Simulation summary

compound; theory; work per unit area to separate the interface into two free surfaces [J/m^2]; shortest distance across the interface [angstrom]; interfacial dipole [eV]
cubic RbGeI3(100) on tetragonal Bi2OS2(001); r2SCAN+rVV10; 0.253; 2.78; 1.00